Computed values

ScPt8 [I4/mmm] by DFT-r2SCAN -> bulk modulus B$_{0}$ 246 GPa
Zn3Fe2Al4Te12 [I-42m] by r2SCAN+rVV10 -> bulk modulus B$_{0}$ 37 GPa
orthorhombic Au$_{3}$SnBi$_{2}$ [Cmcm] by r2SCAN+rVV10 -> bulk modulus B$_{0}$ 91 GPa
tetragonal ZrFeP [P4/nmm] by DFT-r2SCAN -> bulk modulus B$_{0}$ 167 GPa
orthorhombic Zr$_{3}$ZnO [Cmcm] by DFT-r2SCAN -> bulk modulus B$_{0}$ 143 GPa
triclinic GeVO(PO$_{4}$) [P$\bar{1}$] by r2SCAN+U -> bulk modulus B$_{0}$ 42 GPa
hexagonal YNi$_{5}$ [P6/mmm] by DFT-r2SCAN -> bulk modulus B$_{0}$ 164 GPa
triclinic Au(AsF$_{6}$)$_{2}$ [P$\bar{1}$] by r2SCAN+rVV10 -> bulk modulus B$_{0}$ 21 GPa
Ti5CoPd4 [Pmm2] by DFT-r2SCAN -> bulk modulus B$_{0}$ 158 GPa
orthorhombic Ta$_{6}$Ag$_{3}$Au [Amm2] by DFT-PBEsol (remark: doubtful: it relaxed to a cell whose proportions differ from the given one's by over 8%) -> bulk modulus B$_{0}$ 190 GPa
BaSn2O3 [Cmcm] by DFT-r2SCAN -> bulk modulus B$_{0}$ 45 GPa
orthorhombic HfFeGa [Amm2] by DFT-r2SCAN -> bulk modulus B$_{0}$ 139 GPa
monoclinic YCuSe$_{2}$ [C2/m] by DFT-HSE06 -> bulk modulus B$_{0}$ 51 GPa
Na2Cd3(P2O7)2 [P-1] by DFT-r2SCAN -> bulk modulus B$_{0}$ 77 GPa
nitronium nitrate (N2O5) [P63/mmc] by r2SCAN+rVV10 -> bulk modulus B$_{0}$ 27 GPa
parkerite-type Ni$_{3}$Bi$_{2}$S$_{2}$ by DFT-r2SCAN -> bulk modulus B$_{0}$ 67 GPa
orthorhombic Er$_{2}$Ni$_{2}$Pb [Cmmm] by DFT-r2SCAN -> bulk modulus B$_{0}$ 86 GPa
Ba7MnAl16O32 [P1] by DFT-r2SCAN -> bulk modulus B$_{0}$ 87 GPa
tetragonal Sc$_{5}$Pd$_{4}$Al [P4/mmm] by DFT-r2SCAN -> bulk modulus B$_{0}$ 109 GPa
Ba2MgGa3Sn4 [P-4m2] by DFT-r2SCAN -> bulk modulus B$_{0}$ 44 GPa
CsCoO2 [P4/nmm] by HISS (remark: not the ground state) -> bulk modulus B$_{0}$ 29 GPa
monoclinic Cu$_{2}$ZnSiTe$_{3}$S [Cm] by DFT-r2SCAN -> bulk modulus B$_{0}$ 62 GPa
WCrP2 [Pmc21] by DFT-r2SCAN -> bulk modulus B$_{0}$ 149 GPa
K2TiF6 [P-3m1] by DFT-r2SCAN -> bulk modulus B$_{0}$ 34 GPa